Calculated properties

Zr7MnCo12ZnInSn6 in F-43m by r2SCAN meta-GGA → volumetric mass density 8.35 g/cm^3, energy above the lowest-energy combination of other phases 70 meV per atom, crystal binding energy relative to isolated atoms 4.72 eV per atom, total DOS at the Fermi energy 0.27 per eV per atom
In5Pb2Te2 in P4/nmm, compare: mixture by PBEsol against the same mixture relaxed again → E(compound) − E(competing-phase mixture) in PBEsol 35 meV per atom
LaB in R-3m by r2SCAN+rVV10 → mean atomic volume 19.9 A^3/atom
NbI5 in P-1, cell and ions relaxed in r2SCAN+rVV10 by HISS → calculated smallest direct band-gap energy Eg,dir 1.65 eV
Ca2NiPdZn in Imm2 by r2SCAN meta-GGA → intraband plasma frequency Ωp 4.9 eV, root mean square electron velocity on the Fermi surface 0.63 ×10⁶ m/s, logarithmic average phonon frequency ω_log 13 meV, ħω̄_2 16 meV, electron-phonon coupling constant λ times mean square phonon energy 58 meV², energy below which phonons contribute 50% of the EPC constant λ 14 meV
C10H6N8 in P21/c by r2SCAN+rVV10 → E above hull 371 meV per atom, crystal binding energy relative to isolated atoms 5.17 eV per atom, volumetric mass density 1.68 g/cm^3
SbAsTe3 in C2/m, ultrathin sheet, thickness of 2 layers by rVV10 → cleavage energy 0.52 J/m2
PbTiO4 in I41md by r2SCAN meta-GGA → E above hull 75 meV per atom, crystal binding energy relative to isolated atoms 5.21 eV per atom, volumetric mass density 7.27 g/cm^3, E_form (SOC) -2.027 eV per atom
SiH2Cl2 in Fdd2 by r2SCAN+rVV10 → calculated E_gap 5.71 eV
NiZnP2 in Cmcm, (021) slab, NSP calculation by r2SCAN meta-GGA → vacuum work function 4.83 eV
Rb2ZnGeTe4 in I-42m by PET-OMAD-S (machine-learned potential) → G_Hill 11.25 GPa, aggregate Young's modulus Y (VRH) 28.32 GPa, elastic stiffness coefficient c11 33.28 GPa, elastic stiffness coefficient c12 12.15 GPa, elastic stiffness coefficient c13 9.03 GPa, elastic stiffness coefficient c33 51.26 GPa
Y3TaO7 in Cmcm, O vacancy, site 16h at 0.2 0.38 0.53, in the growth that favours it most by r2SCAN with HSE06 band edges (remark: The perfect crystal gains by a distortion that a defect or a carrier set off in another calculation, so it is probably unstable at 0 K, and these numbers are for the undistorted form) → defect formation energy ΔHD,q (q = +2, EF = EV) -6.47 eV, defect formation energy ΔHD,q (q = +1, EF = EV) -2.45 eV, defect formation energy ΔHD,q (q = 0, EF = EV) 1.36 eV, defect formation energy ΔHD,q (q = -1, EF = EV) 5.46 eV, defect formation energy ΔHD,q (q = -2, EF = EV) 9.66 eV
Ni6PdAl in P4/mmm by r2SCAN meta-GGA → nearest-neighbour bond length d(Ni–Al) 2.48 Å, nearest-neighbour Ni–Ni distance 2.48 Å, nearest-neighbour bond length d(Ni–Pd) 2.53 Å
CaZn2MnF8 in I-4 by r2SCAN+U → TCW -0.50 K
Ti4W5 in P-3m1 by r2SCAN meta-GGA → calculated E_gap 0.00 eV
WAsBr in Pnma by DFT (PBEsol) → magnetic moment 0.00 μ_B/atom
ErNi2Si2 in I4/mmm by r2SCAN meta-GGA → E_f -0.88 eV per atom
TaNb2Si2 in P4/mbm by r2SCAN meta-GGA → unscreened free-electron (Drude) plasma energy 4.12 eV, lowest principal unscreened plasma frequency 3.24 eV, energy of the lowest plasmon mode 20.71 eV, solar absorptivity of the opaque material 43 %, T_lum (film thickness 10 nm) 23 %, hyperbolic bandwidth 0.00 eV
LaGdS3 in Pnma by r2SCAN shifted to the HSE06 gap → calculated optical absorption onset relative to Eg 0.78 eV, direct absorption edge (α = 10 μm⁻¹) 3.12 eV, direct-transition absorption coefficient α(589 nm) 0.70 per μm, maximum theoretical PV efficiency for a 0.5-micrometer-thick absorber (direct absorption only) 12.5 %
GaAs, O_{As}-H_{i} pair by r2SCAN meta-GGA → binding energy of the complex ((O_{As}-H_{i})^{••} formed from O_{As}^{•} + H_{i}^{•}, positive = bound) 0.74 eV, binding energy of the complex ((O_{As}-H_{i})^{×} formed from O_{As}^{•} + H_{i}′, positive = bound) 1.94 eV
SrCa2Zn2Ga2 in R-3m by r2SCAN meta-GGA → elastic modulus c11 92.5 GPa, elastic modulus c12 19.5 GPa, elastic modulus c13 22.0 GPa, elastic modulus c33 32.9 GPa, elastic modulus c44 27.1 GPa, elastic modulus c14 2.5 GPa
KCaP3O9 in P-6c2 by r2SCAN meta-GGA → E_f -2.63 eV per atom
CaAlB3O7 in Cmme, electron carriers by HSE06 + spin-orbit coupling → Seebeck coefficient S at T = 600 K and doping concentration 1e+18 cm⁻³ -563 μV K⁻¹, Seebeck coefficient S at T = 600 K and doping concentration 1e+19 cm⁻³ -366 μV K⁻¹, Seebeck coefficient S at T = 600 K and doping concentration 1e+20 cm⁻³ -182 μV K⁻¹, Seebeck coefficient S at T = 600 K and doping concentration 1e+21 cm⁻³ -63 μV K⁻¹
WSTe in R3m by GW (G0W0 from r2SCAN) → calculated E_gap 0.80 eV
CeNi5Si2 in Immm by r2SCAN meta-GGA → number of electrons in occupied 5d states per Ce atom 2.6, occupied Ce 5d band center relative to the Fermi level -2.89 eV, number of electrons in occupied 4f states per Ce atom 1.1, occupied Ce 4f band center relative to the Fermi level -0.66 eV, number of electrons in occupied 3d states per Ni atom 8.9, occupied Ni 3d band center relative to the Fermi level -2.28 eV
NiTeSe4 in C2/m by r2SCAN+rVV10 → occupied Se 4p band center relative to the Fermi level -3.32 eV
ordered MgS0.5Te0.5 in I-42d by HSE06 hybrid DFT → mean atomic volume 27.6 A^3/atom
CuMg14FeO16 in P4/mmm by r2SCAN+U → number of electrons in occupied 3d states per Cu atom 9.5, occupied Cu 3d band center relative to the Fermi level -2.02 eV, number of electrons in occupied 3d states per Fe atom 6.0, occupied Fe 3d band center relative to the Fermi level -5.15 eV, number of electrons in occupied 2p states per O atom 5.5, occupied O 2p band center relative to the Fermi level -4.19 eV
PdTeO3 in C2/m by r2SCAN+rVV10 → in-plane effective electron mass m*e,∥ 0.81 m_e, electron effective mass mn* (density of states) 1.9 m_e, Nc at 300 K 6.3e+19 cm⁻³, energy separation to the next conduction band 1.60 eV, effective hole mass 1.5 m_e, in-plane hole mass 1.0 m_e
W4C3 in R-3m, using the V4C3 cell parameters by MACE-MPA-0 (machine-learned potential) → bulk elastic modulus 730 GPa
C8H6N2O5W in P-1 by r2SCAN+rVV10 → E above hull 375 meV per atom, crystal binding energy relative to isolated atoms 5.32 eV per atom, volumetric mass density 2.55 g/cm^3, E_form (SOC) -0.410 eV per atom
YTaO4 in P21/c, electron carriers by HSE06 + spin-orbit coupling → Seebeck coefficient S at T = 900 K and doping concentration 1e+18 cm⁻³ -798 μV K⁻¹, Seebeck coefficient S at T = 900 K and doping concentration 1e+19 cm⁻³ -599 μV K⁻¹, Seebeck coefficient S at T = 900 K and doping concentration 1e+20 cm⁻³ -401 μV K⁻¹, Seebeck coefficient S at T = 900 K and doping concentration 1e+21 cm⁻³ -205 μV K⁻¹